DFT results

Compound, Symmetry, Functional, "Cell volume (hexagonal axes, Z = 3) [Å³]"
rhombohedral Ru-Co-Ni compound Ru₂Co₄Ni, "R3m, rhombohedral", MACE-MPA-0 (machine-learned potential), 252.6